We ran r2SCAN+U+rVV10 on AgFeBr4 in P-42c and found that its unit cell volume (Z = 2) is 377.9 Å³ and its volume per atom is 31.49 Å³.

We ran DFT-r2SCAN on rhombohedral TaRb3SeTe3 in R3m and found that its volume of the conventional unit cell (hexagonal axes, Z = 3) is 1013 Å³.

We ran PBE+D3(BJ) on rhombohedral ordered InSe0.5S0.5 in R3m and found that its unit cell volume (hexagonal axes) is 333.1 Å³ and its number of atoms in the cell is 12.

When triclinic Ag2BaSiS3Se in P1 is calculated with AM05, the volume of the conventional unit cell is 187.4 Å³ and the number of formula units Z is 1.

When rhombohedral HgCd4Se2Te3 in R3m is calculated with Stillinger-Weber (force field), the unit cell volume (hexagonal axes) is 940.5 Å³ and the number of formula units Z is 3.

We ran r2SCAN+D4 on Sb4As2Te3 in P-3m1 and found that its unit-cell volume (9 atoms) is 266.3 Å³.

When 1T-titanium disulphide in P-3m1 is calculated with r2SCAN+rVV10, the conventional cell volume is 57.84 Å³, the number of atoms in the cell is 3 and the volume per atom is 19.28 Å³.

When rhombohedral ZnZrB2O6 in R-3 is calculated with DFT-r2SCAN, the volume of the conventional unit cell (hexagonal axes) is 297.6 Å³ and the number of formula units Z is 3.